{"formula": "YTi2Ga4 intermetallic", "sg": "I4/mmm, tetragonal", "xc": "r2SCAN", "cell volume V (Z = 2) [Å³]": 247.4}
{"formula": "Ta2W", "sg": "Fmmm", "xc": "PBEsol", "cell volume V [Å³]": 202.8, "number of formula units Z": 4, "volume per atom [Å³]": 16.90}
{"formula": "CuCl", "sg": "Pa-3", "xc": "r2SCAN+rVV10", "cell volume V (Z = 8) [Å³]": 271.0}
{"formula": "SrFeP", "sg": "P4/nmm", "xc": "r2SCAN+rVV10", "cell volume V [Å³]": 135.6, "number of atoms in the cell": 6}